Simulation summary

PBEsol predicts that Co5Fe2MnPd (Cm) (remark: doubtful) has a volume of the conventional unit cell of 198.5 Å³ and a number of formula units Z of 2.
SevenNet-l3i5 (machine-learned potential) predicts that AlAsGaSb (R3m) has a volume of the conventional unit cell (hexagonal axes, 12 atoms) of 326.0 Å³.
PBE predicts that pyrite-type Se2Zn (Pa-3) has a volume of the conventional unit cell of 256.5 Å³ and a number of atoms in the cell of 12.
r2SCAN gives TaNbN2 (P-62m) a volume of the conventional unit cell of 129.8 Å³ and a number of atoms in the cell of 12.